Simulation summary

Q: What does r²SCAN+rVV10 give for hexagonal NbSi₂(101̄0) grown on tetragonal HfO₂(101) (remark: this method failed a lab check: work of separation)?
A: The work of separation is 1.61 J/m².

Task: estimate the r²SCAN shifted to the HSE06 gap result for Sr₃CaF₈ [I4/mmm, No. 139].
Answer: refractive index at long wavelengths 1.46, electronic permittivity 2.13, refractive index at 589 nm 1.47, birefringence at long wavelengths 0.000, birefringence at 589 nm 0.000 and Abbe number 110

Task: estimate the r²SCAN+rVV10 result for Sn3TeSe3 [P21/m].
Answer: nearest neighbours (Sn–Se) 2.72 Å and nearest neighbours (Sn–Te) 2.99 Å

Task: estimate the r²SCAN+rVV10 result for Sb₂O₂BrCl [P4mm, No. 99].
Answer: energy above hull 31 meV/atom, cohesive energy 3.55 eV/atom, density 5.77 g/cm³ and formation energy with spin-orbit coupling -1.189 eV/atom

Q: What does r²SCAN give for Y₂Mn₃Ga [R3̄m, No. 166]?
A: The shear modulus is 49 GPa and the Young's modulus is 118 GPa.

Task: estimate the r²SCAN result for the LaFeSi (001) surface [P4/nmm, No. 129] (La-terminated, with Si beneath).
Answer: outer atoms move out from slab middle (La) -0.07 Å

Q: What does r²SCAN give for Ti3NiPd2Ge3 [Amm2]?
A: The volume is 14.9 Å³/atom.

Task: estimate the r²SCAN+U result for CaNiO₃ [P6₃mc, No. 186].
Answer: spontaneous polarisation 46.3 μC/cm², switching barrier upper bound 16.4 meV/atom, polar well depth upper bound -54.6 meV/atom, ideal switching field upper bound 7.8 MV/cm and non-polar reference's energy above the crystal 16.4 meV/atom

Task: estimate the SG4 result for MgZrBi [P4/nmm, No. 129].
Answer: volume 23.8 Å³/atom

Task: estimate the the study of adsorption in BEEF-vdW (on RPBE's structures) result for the CrB-type ZrSi (111) surface (slab: large).
Answer: spread of the adsorption energy of O over BEEF-vdW's ensemble 0.28 eV, spread of the adsorption energy of OH over BEEF-vdW's ensemble 0.23 eV and spread of the adsorption energy of O less that of OH over BEEF-vdW's ensemble 0.16 eV

Task: estimate the r²SCAN result for the ZnTi₆N₄ (001) surface [Cmcm, No. 63] (Ti-terminated, with N beneath and, on the other side, ZnTi-terminated, with Ti beneath).
Answer: mean surface energy 2.18 J/m² and mean tensile surface stress averaged over directions 4.2 N/m

Task: estimate the r²SCAN result for CoIrAl₂ [P4/mmm, No. 123].
Answer: interband ε2 (0.5 eV) 50, interband ε2 (0.75 eV) 31, interband ε2 (1 eV) 19, interband ε2 (1.25 eV) 16, interband ε2 (1.5 eV) 16 and interband ε2 (2 eV) 15

Task: estimate the r²SCAN result for CaCo2Ga9 [P6/mmm].
Answer: absorption of a small sphere in water (400 to 700 nm) 8.8 μm²/μm³ and absorption of a small sphere in water (700 to 1350 nm) 2.7 μm²/μm³

Q: What does HSE06 give for Ba₂SrTc₂N₆ [C2/m, No. 12]?
A: The computed band gap is 2.68 eV.

Task: estimate the r²SCAN result for B₄C [Cm, No. 8].
Answer: specific heat at 300 K 0.949 J/(g K)

Q: What does r²SCAN give for the TiTaMoGa (101) surface [P4mm, No. 99] (Ti-terminated, with Ga beneath)?
A: The work function is 3.77 eV.